First-principles data

At the rev-vdW-DF2 level, rock-salt SnTe (Fm-3m) shows a cell volume (8 atoms) of 270.3 Å³.